First-principles data

Ba3SbAs in P21/c by r2SCAN+rVV10 -> m_e* 1.10 mₑ
SrEu4Ag5 in P4/mmm by WC -> total magnetic moment per atom 2.9 Bohr magnetons per atom
CsRbMoSe4 in P21/m by r2SCAN+rVV10 -> electron DOS effective mass 4.2 mₑ, N_C (300 K) 2.2e+20 cm⁻³, energy separation between the two lowest conduction bands 0.00 eV, effective mass of a hole (m*_h) 1.1 mₑ, hole DOS mass m_dh 2.4 mₑ, effective density of states at the valence band edge at 300 K 9.2e+19 cm⁻³
C16H10CdN6S2 in P-1 by r2SCAN+rVV10 -> square root of the a-axis mean-square displacement of Cd at 298 K 0.130 Å, root-mean-square displacement of cadmium atoms along b at 298 K 0.175 Å, root-mean-square displacement of cadmium along the c axis at 298 K 0.124 Å, square root of the a-axis mean-square displacement of C at 298 K 0.134 Å, root-mean-square displacement of carbon atoms along b at 298 K 0.156 Å, root-mean-square displacement of carbon along the c axis at 298 K 0.124 Å
RbReCl6 in R-3, in the unit cell of CsReCl6 by PBEsol -> lowest ω_opt(Γ) (< 0 if imaginary) 32.29 cm⁻¹
MoB2O6 in C2 by HSE06 -> total magnetic moment per atom 0.0 Bohr magnetons per atom
Na3TeF in Pm-3m by HSE06 -> calculated direct band gap 3.43 eV, calculated energy gap including spin-orbit interaction 3.09 eV, mass per unit volume 3.48 g/cm³, decomposition energy ΔE_d (compound minus competing phases) 8 meV per atom
Sr2SbH in P4/nmm by PET-MAD-S 1.6 (machine-learned potential) -> C44 13.59 GPa, ν_H 0.245, polycrystalline longitudinal sound velocity 3.794 km s⁻¹, polycrystalline shear wave velocity 2.206 km s⁻¹, elastic Debye temperature θ_D 242.4 K